CoAs (space group Pnma) by SevenNet-l3i5 (machine-learned potential) => unit cell volume (8 atoms) 107.5 Å³
Nb$_2$O$_6$Sc (space group P2$_1$/c) by DFT-r2SCAN => unit cell volume 213.8 Å³, number of atoms in the cell 18